## RbAuNpTe3 [Cmcm], 237Np Mössbauer parameters
r²SCAN+rVV10 results
Np Mössbauer shift δ (w.r.t. NpAl2): 9 mm/s

## Re3Ga/a-HfO2 stack
r2SCAN meta-GGA results
remark: a learned potential made the glass; this method failed a lab check: effective work function on HfO₂
effective metal work function: 3.976 eV

## AgPd2F5 [C2/m]
r²SCAN and HSE06 results
frequency of the strongest IR mode: 505 cm-1
IR intensity of the most intense mode: 381 km/mol
total intensity of the IR-active modes: 1490 km/mol
highest polar LO phonon frequency: 559 cm-1

## Au8Ga2Sn [C2/m]
r2SCAN meta-GGA results
nearest-neighbour bond length d(Au–Ga): 2.57 angstrom
smallest gold–gold separation d_min: 2.74 angstrom
nearest-neighbour bond length d(Au–Sn): 2.84 angstrom

## Gd3AuO6 [P-1]
HSE06 hybrid DFT results
ion-clamped dielectric constant: 4.45
RI: 2.11
linear birefringence: 0.277
optical reflectivity at photon energies below Eg: 0.127
high-frequency polarizability α∞: 18.0 Å³ per formula unit

## Ba2ZnGe2 [C2/m]
r2SCAN meta-GGA results
average volume per atom: 29.7 Å³ per atom

## Hg3BeS4 [I-42m], conduction electrons
HSE06 + spin-orbit coupling results
thermoelectric power (TEP) at room temperature with doping of 1e+18 per cubic centimetre: -246 uV/K
thermoelectric power (TEP) at room temperature with doping of 1e+19 per cubic centimetre: -90 uV/K
thermoelectric power (TEP) at room temperature with doping of 1e+20 per cubic centimetre: -25 uV/K

## Sc3N2 [R-3m]
r2SCAN meta-GGA results
average Bader charge of Sc: 1.40 e
average Bader charge of N: -1.99 e

## Zr3O3N2 [Cm], at 300 K
r2SCAN meta-GGA results
grain-interior phonon thermal conductivity parallel to a at 100 nm grain size: 4.9 W/m-K
b-axis lattice thermal conductivity of a single 100 nm grain: 7.2 W/m-K
intragrain lattice thermal conductivity along c for a grain size of 100 nm: 6.4 W/m-K

## LaCuPO [P4/nmm]
r2SCAN meta-GGA results
bulk modulus K: 92 GPa

## GaTeS3 [P21/c]
r²SCAN+rVV10 results
C46: -0.9 GPa

## Mg2Mn(PO4)2 [P21/c], at 300 K
r²SCAN+U results
grain-interior phonon thermal conductivity parallel to a at 100 nm grain size: 4.4 W/m-K
b-axis lattice thermal conductivity of a single 100 nm grain: 3.4 W/m-K
intragrain lattice thermal conductivity along c for a grain size of 100 nm: 4.3 W/m-K

## C12H8N2O9P2VZn2 [P-1]
r²SCAN+rVV10 results
main component Vzz of the EFG tensor at V: 6.90 ×10²¹ V/m²
η of the EFG at V: 0.10
absolute value of eQV_zz/h at the vanadium nucleus: 8.67 MHz
highest zero-field quadrupole resonance frequency of the V nuclei: 1.86 MHz

## NaScPb2O6 [R3], +1% biaxial strain in the (10-10) plane
r2SCAN meta-GGA results
lowest ω_opt(Γ) (< 0 if imaginary): 121.9 cm-1
mean high-frequency relative permittivity: 5.696
long-wavelength refractive index n∞ averaged over polarisation directions: 2.386

## NaDySe2 [R-3m], vacancy on the Se sublattice
r²SCAN+rVV10 with HSE06 band edges results
remark: further charges may be stable; 4f levels left out
trap level Et − Ev (2+/+): 1.47 eV
trap depth Ec − Et (2+/+): 1.14 eV
trap level Et − Ev (+/0): 2.29 eV
trap depth Ec − Et (+/0): 0.33 eV

## Ta3WN4 [P-6m2]
r2SCAN meta-GGA results
average volume per atom: 10.6 Å³ per atom

## TlNdMo2O8 [P4/nnc], at 300 K
r2SCAN meta-GGA results
phonon frequency below which 50% of the heat is carried: 83 cm-1
phonon frequency below which 90% of the heat is carried: 311 cm-1

## Fr2TlAlCl6 [Fm-3m]
r²SCAN+rVV10 results
average atomic basin volume of francium from Bader analysis: 43.1 Å^3
average atomic basin volume of thallium from Bader analysis: 28.6 Å^3
average atomic basin volume of aluminum from Bader analysis: 4.2 Å^3
average atomic basin volume of chlorine from Bader analysis: 31.4 Å^3

## Cs2SnTe4 [Pnma]
r²SCAN+rVV10 results
calculated minimum vertical gap between the valence and conduction bands: 0.91 eV

## Zn0.514Cd0.486Se [F-43m], random substitutional alloy
HSE06 hybrid DFT results
calculated electronic band gap: 1.92 eV

## ordered Sr0.5Ca3.5Mn3TiO10 [P1]
HSE06 hybrid DFT results
calculated band gap in one spin channel: 2.90 eV

## ordered In0.5Ga0.5As0.5Sb0.5 [P4/mmm], at 1 GPa
r2SCAN meta-GGA results
average volume per atom: 23.3 Å³ per atom

## Ni3ZnSi2 [P6/mmm], Pd on the Ni site, 1 in 18
GGA-PBEsol results
N(E) within ~0.4 eV of EF: 0.417 states/eV per atom

## La2W3O12 [C2/c]
HSE06 hybrid DFT results
E_form: -2.69 eV/atom
observed: formation enthalpy -4540 kJ/mol

## ZrS2 on HfS3
r²SCAN+rVV10 with HSE06 band edges results
remark: this method failed a lab check: barrier for holes
valence band offset Ev(bottom layer) − Ev(top layer): 0.402 eV

## NpSe2BrCl [P-1]
r²SCAN+rVV10 results
density of states effective mass of holes: 13 mₑ
valence-band effective DOS at room temperature: 1.2e+21 cm^-3
splitting between the top valence band and the next same-spin band: 0.03 eV

## Zr2TiSe6 [P-31m]
r²SCAN+rVV10 results
average volume per atom: 24.5 Å³ per atom

## Sc2Ta4C3P3 [C2/c]
r2SCAN meta-GGA results
electron occupation of the 3d subshell per scandium atom: 2.0
electron occupation of the 5d subshell per tantalum atom: 3.8
electron occupation of the 2p subshell per carbon atom: 3.4
EF-referenced center of mass of the occupied C 2p partial DOS: -3.90 eV
electron occupation of the 3p subshell per phosphorus atom: 3.8
EF-referenced center of mass of the occupied P 3p partial DOS: -3.51 eV

## YBiO3 [R3c]
r2SCAN meta-GGA results
vibrational free energy F_vib at T = 50 K: 51 meV per atom
vibrational free energy F_vib at T = 100 K: 48 meV per atom
vibrational free energy F_vib at T = 200 K: 34 meV per atom
vibrational free energy F_vib at T = 298 K: 12 meV per atom
vibrational free energy F_vib at T = 600 K: -95 meV per atom
vibrational free energy F_vib at T = 1000 K: -295 meV per atom

## ordered MgSn0.5Ge0.5P2 [I-4], Li on the Mg site, site 2c at 0 0.5 0.25, in the growth that favours it most
r²SCAN with HSE06 band edges results
formation energy E_f of the defect with charge +1 for a Fermi level at the top of the valence band: 2.09 eV
formation energy E_f of the defect with charge 0 for a Fermi level at the top of the valence band: 1.75 eV
formation energy E_f of the defect with charge -1 for a Fermi level at the top of the valence band: 1.86 eV

## C12H8CuN6O7 [C2/c]
r²SCAN+rVV10 results
valence band edge splitting ΔEv between spin channels: 0.22 eV
onset of opposite-spin states above the bottom of the conduction band: 0.61 eV

## rutile TiO2 [P42/mnm], complex of a vacancy on the Ti sublattice and a vacancy on the O sublattice
HSE06 hybrid DFT results
remark: sensitive to the host's soft mode; the host may rearrange around v_O–v_Ti(+2); a lower state of v_O–v_Ti(+2) may be missing
M_tot (q = +2): 0 Bohr magnetons